{"formula": "BaMgZnSn2", "sg": "I-4m2", "xc": "DFT-r2SCAN", "convex hull distance ΔE_hull [meV/atom]": 46, "atomisation energy per atom [eV per atom]": 2.84, "N(EF) [per eV per atom]": 0.18, "bare Sommerfeld coefficient [mJ/(mol K²)]": 2.15, "crystallographic density Dx [g/cc]": 5.57, "formation energy with SOC [eV per atom]": -0.496}
{"formula": "Mn2NiRhN", "sg": "P4/mmm", "xc": "DFT-r2SCAN", "convex hull distance ΔE_hull [meV/atom]": 30, "atomisation energy per atom [eV per atom]": 4.64, "N(EF) [per eV per atom]": 0.44, "bare Sommerfeld coefficient [mJ/(mol K²)]": 5.20, "crystallographic density Dx [g/cc]": 8.22}
{"formula": "K3BiPu3S8", "sg": "R-3m", "xc": "r2SCAN+rVV10", "convex hull distance ΔE_hull [meV/atom]": 8, "atomisation energy per atom [eV per atom]": 4.40, "N(EF) [per eV per atom]": 0.59, "bare Sommerfeld coefficient [mJ/(mol K²)]": 20.7, "crystallographic density Dx [g/cc]": 5.19, "formation energy with SOC [eV per atom]": -1.641}
{"formula": "ordered W₀.₇₅Mo₂.₂₅Ge", "sg": "Pm, no. 6", "xc": "DFT-r2SCAN", "convex hull distance ΔE_hull [meV/atom]": 49, "atomisation energy per atom [eV per atom]": 5.71, "N(EF) [per eV per atom]": 0.46, "bare Sommerfeld coefficient [mJ/(mol K²)]": 4.32, "crystallographic density Dx [g/cc]": 11.74, "formation energy with SOC [eV per atom]": -0.068}